First-principles data

According to PBE, Fe3Co2Mn (space group Cmmm, no. 65) has a volume of the conventional unit cell of 137.7 Å³, a number of atoms in the cell of 12 and a volume per atom of 11.48 Å³.

According to r²SCAN, Fe3CoB4 (space group Amm2) has a conventional cell volume (Z = 2) of 127.7 Å³.

According to PBE, Be3SeBr4 (space group I2_12_12_1, no. 24) has a volume of the conventional unit cell of 865.6 Å³, a number of atoms in the cell of 32 and a volume per atom of 27.05 Å³.

At the PBEsol level, Sc5Ru3 (space group P6_3/mcm, no. 193) shows a unit-cell volume of 292.5 Å³ and a number of atoms in the cell of 16.

According to r²SCAN, AuInO2 (space group P6_3/mmc, no. 194) has a unit-cell volume of 118.0 Å³ and a number of formula units Z of 2.

According to r²SCAN, Zr4RhGa (space group P4/mcc, no. 124) has a unit-cell volume of 241.9 Å³, a number of formula units Z of 2 and a volume per atom of 20.16 Å³.

At the PET-OMat-S (machine-learned potential) level, Mg2SbPO6 (space group Cmcm, no. 63) shows a cell volume V of 505.0 Å³ and a number of formula units Z of 4.

According to r2SCAN+rVV10, chlorine monofluoride (space group P2_1/c, no. 14) has a unit cell volume (8 atoms) of 141.8 Å³ and a volume per atom of 17.72 Å³.

According to r²SCAN, TaCo2Ni (space group I-4m2, no. 119) has a unit-cell volume (Z = 2) of 97.20 Å³.

According to WC, Zn4SeSTe2 (space group Aem2) has a unit cell volume of 789.3 Å³, a number of formula units Z of 4 and a volume per atom of 24.66 Å³.

At the r²SCAN level, La3MnO (space group Pm-3m) shows a unit cell volume (Z = 1) of 130.4 Å³ and a volume per atom of 26.09 Å³.

According to LDA, Nb2CP (space group P6_3/mmc, no. 194) has a unit cell volume of 104.4 Å³ and a number of atoms in the cell of 8.

At the r²SCAN level, Pd8AlGe2 (space group Immm, no. 71) shows a unit cell volume of 329.8 Å³, a number of formula units Z of 2 and a volume per atom of 14.99 Å³.

At the SevenNet-0 (machine-learned potential) level, strontium nitride fluoride (space group R-3m, no. 166) shows a conventional cell volume (hexagonal axes, 12 atoms) of 232.4 Å³.

At the r²SCAN level, distrontium cerate (space group Pbam, no. 55) shows a unit cell volume (Z = 2) of 228.8 Å³ and a volume per atom of 16.34 Å³.

At the OFR2 level, ScInPbI6 (space group P312, no. 149) shows a unit cell volume (9 atoms) of 376.8 Å³.

According to r2SCAN-L, PbPtO4 (space group I4_1md, no. 109) has a unit cell volume of 303.9 Å³ and a number of atoms in the cell of 24.

At the LDA level, B2 RuNb (space group Pm-3m, no. 221) shows a volume of the unit cell of 30.41 Å³ and a number of formula units Z of 1.

At the PBEsol level, Si5C4Ge (space group R3m, no. 160) shows a volume of the conventional unit cell (hexagonal axes, 30 atoms) of 358.5 Å³.

At the PBEsol level, SrBiO3 (space group C2/m, no. 12) shows a unit-cell volume (Z = 4) of 310.9 Å³.

According to r2SCAN+rVV10, Nb3MoSe8 (space group Pm, no. 6) has a unit cell volume (12 atoms) of 262.3 Å³ and a volume per atom of 21.86 Å³.

According to PET-OMat-S (machine-learned potential), NdRu2AsP (space group I4mm, no. 107) has a unit cell volume of 176.2 Å³, a number of atoms in the cell of 10 and a volume per atom of 17.62 Å³.

At the Tersoff (force field) level, α-quartz silica shows a unit cell volume (9 atoms) of 123.6 Å³ and a volume per atom of 13.74 Å³.

At the r²SCAN level, perovskite copper selenite (space group Pnma, no. 62) shows a unit cell volume of 235.6 Å³ and a number of formula units Z of 4.